Calculated properties

Na5H7S4O18 (P-1, #2) was studied in DFT-r2SCAN, where its effective mass of holes in the a direction equals 4.2 m_e.
Within r2SCAN+U ΔSCF, scaled to measurement, Sr2BN2Cl (Pnma, #62) is found to have an estimated position of the lowest-energy 4f–5d absorption of trivalent cerium of 3.05 eV.
V2Ti4Ge5 (Ibam, #72) was studied in DFT-HSE06, where its atomic volume equals 14.9 Å³ per atom.
Ca3SrSi2 (Pmc21, #26) was studied in DFT-r2SCAN, where its electron effective mass me* along the a direction equals 0.13 m_e, its me* along b equals 0.64 m_e and its electron m* (∥ c) equals 0.71 m_e.
Cl migration by the interstitial mechanism in Al2O3 (C2/m) (θ-phase, charge +1) was studied in DFT-r2SCAN, where its barrier to migration in the [0 1 0] direction equals 0.24 eV, its (2 0 -1) in-plane migration barrier (upper bound) equals 2.51 eV and its upper bound on the 3D migration barrier equals 2.73 eV.
melt-quenched amorphous Co47Fe30P23 (at.%) was studied in DFT-r2SCAN (remark: a learned potential made the glass), where its dens. equals 7.62 g/cm3.
GaZn5Zr (P4/mmm, #123) was studied in DFT-PBEsol, where its enthalpy of formation equals -0.03 eV atom⁻¹.
Within r2SCAN+U, MnFe2(PO4)2·2H2O (P-1, #2) is found to have an E_hull of 25 meV per atom and a mass per unit volume of 3.69 g/cm3.